[r2SCAN+U] Ca4Ni3V(P2O7)4 in P1 (remark: the magnetic order is undecided): largest site-resolved magnetic moment = 2.30 μ_B, magnetization = 0.02 T, energy by which FM order is favored over the best competing order = -2 meV per magnetic atom